Calculated properties

At the rev-vdW-DF2 level, BP [P6₃/mmc] shows a unit cell volume of 63.84 Å³ and a number of formula units Z of 2. According to r2SCAN+U, CrRuO4 [P2/c] has a unit cell volume of 120.8 Å³ and a number of formula units Z of 2.